Calculated properties

Compound	Symmetry	Theory	Result
HfTi3Sb2As2	P3m1	r2SCAN	dNN(Ti–As) 2.55 Å; dNN(Hf–As) 2.65 Å; dNN(Ti–Sb) 2.82 Å
Fr2KGdCl6	No. 225	r²SCAN+rVV10	dNN(Gd–Cl) 2.65 Å; dNN(K–Cl) 2.94 Å; dNN(Fr–Cl) 3.95 Å
Ba2LaInO5	No. 36	r2SCAN	dNN(In–O) 2.08 Å; dNN(La–O) 2.38 Å; dNN(Ba–O) 2.65 Å
Co5RhIr4	P-1	r2SCAN	dNN(Co–Ir) 2.57 Å; dNN(Co–Rh) 2.58 Å